CFe2Ga2Y (space group P4/mmm) was studied in DFT (PBEsol), where its lowest optical phonon at the zone centre (negative if imaginary) equals 130.5 cm⁻¹.

An atomically thin sheet of Sb6SeTe8 (space group C2/m) (2 monolayers) was studied in rVV10, where its hole mass (harmonic mean over directions) equals 0.205 m_e.

CuMg4O5 (space group I4/mmm) was studied in r2SCAN meta-GGA, where its shear modulus equals 115 GPa, its Young's modulus equals 283 GPa, its Poisson ratio equals 0.23, its density equals 4.30 g/cm³, its hydrostatic bulk modulus equals 173 GPa and its universal anisotropy index equals 0.19.

Within r2SCAN meta-GGA, the 2p core orbital of copper in Cu2Ga2SSe3 (space group C2) (reference: copper, in space group 225) is found to have a binding energy from the valence band top of 932.39 eV, a binding energy shift of -0.31 eV, an initial state part of the shift of -1.35 eV and a screening part of the shift of 1.04 eV.

cubic rhodium silicide (100) on orthorhombic Ag2BaSnSe4(001) was studied in r²SCAN+rVV10, where its shortest distance across equals 2.36 Å and its interface dipole equals -0.26 eV.

Within r²SCAN+U+rVV10, Br6Cs2MnSn (space group Fm-3m) is found to have an electrons per atom (filled shells, Sn 5p) of 1.5, an electrons per atom (filled shells, Br 4p) of 5.6 and a band centre from the valence band top (filled shells, Br 4p) of -2.48 eV.

YBiO2Se (space group P21/m) was studied in r2SCAN meta-GGA, where its elastic constant (C44) equals 52.8 GPa, its elastic constant (C55) equals 42.5 GPa, its elastic constant (C66) equals 15.1 GPa, its elastic constant (C15) equals -7.5 GPa, its elastic constant (C25) equals -8.6 GPa and its elastic constant (C35) equals -10.4 GPa.

A (10-11)-oriented surface of TiP-type hafnium monophosphide (space group P6_3/mmc) (top layer a half-occupied layer of P, then P and Hf) was studied in r2SCAN meta-GGA, where its tensile surface stress averaged over directions equals 1.3 N/m.

Within r2SCAN meta-GGA, Ca2O6SbTl3 (space group C2/m) is found to have a field gradient Vzz (Ca) of 3.86 ×10²¹ V/m², a field gradient's asymmetry (Ca) of 0.50, a quadrupole coupling size (Ca) of 3.81 MHz, a highest NQR line (Ca) of 0.795 MHz, a field gradient Vzz (Sb) of 7.12 ×10²¹ V/m² and a field gradient's asymmetry (Sb) of 0.42.

Within HSE06 hybrid DFT, Ba4O12Re2Ti (space group R-3m) is found to have a calculated least direct gap of 0.90 eV.

Within LAK, CrFe3 (space group R-3m) (remark: doubtful) is found to have a density of states within about 0.2 eV of the Fermi level of 0.681 states/eV per atom, a mean Fermi velocity of 3.162 10⁵ m/s, a spin polarisation near the Fermi level of 25.60 % and a largest spin moment on one atom of 2.588 μB.

Within HSE06 hybrid DFT, GeAsTe3 (space group R-3) is found to have a calculated least direct gap of 0.84 eV and a calculated band gap with spin-orbit coupling of 0.55 eV.